Simulation summary

| Compound | Space group | Theory | Result |
|---|---|---|---|
| Ag2ZnCl4 | #82 | GFN1-xTB (tight binding) | unit-cell volume 383.9 Å³; number of atoms in the cell 14 |
| Li3SbTe8 | #139 | r²SCAN+rVV10 | volume of the unit cell (Z = 2) 678.0 Å³ |
| Na3H2F | #164 | r2SCAN | unit cell volume 78.60 Å³; number of atoms in the cell 6 |
| ordered Ba0.5Sr0.5Ca2PSb | #107 | LDA | unit cell volume (20 atoms) 683.5 Å³ |
| Ag2Cu5 | #139 | EAM (force field) | conventional cell volume 193.0 Å³; number of formula units Z 2; volume per atom 13.79 Å³ |
| Ti7SiN8 | #225 | r2SCAN | conventional cell volume 593.3 Å³; number of formula units Z 4 |
| Al2S3 | R-3m | r²SCAN+rVV10 | conventional cell volume (hexagonal axes) 276.3 Å³; number of atoms in the cell 15 |
| Mg2Pb2SnS5 | R3m | HISS | cell volume V (hexagonal axes) 672.8 Å³; number of atoms in the cell 30; volume per atom 22.43 Å³ |
| InSiS | #166 | optB86b-vdW | volume of the unit cell (hexagonal axes) 442.3 Å³; number of formula units Z 6; volume per atom 24.57 Å³ |
| SrAgI5Br | #1 | PBEsol | cell volume V 323.1 Å³; number of atoms in the cell 8; volume per atom 40.39 Å³ |
| ordered SnTe0.5S1.5 | #166 | PBEsol | volume of the conventional unit cell (hexagonal axes, 36 atoms) 918.2 Å³ |
| ZrTe3Se | #40 | SevenNet-l3i5 (machine-learned potential) | unit-cell volume (20 atoms) 623.3 Å³ |
| CrGa2 | P6/mmm | OFR2 | conventional cell volume 44.23 Å³; number of formula units Z 1 |
| Pt4CuSb3 | #72 | r²SCAN+rVV10 | cell volume V 1181 Å³; number of atoms in the cell 64; volume per atom 18.46 Å³ |
| hcp zinc metal | #194 | PBE+D3(BJ) | unit cell volume (2 atoms) 28.58 Å³ |
| Ti5Ir3 | P4/mmm | r2SCAN | cell volume 121.2 Å³; number of formula units Z 1 |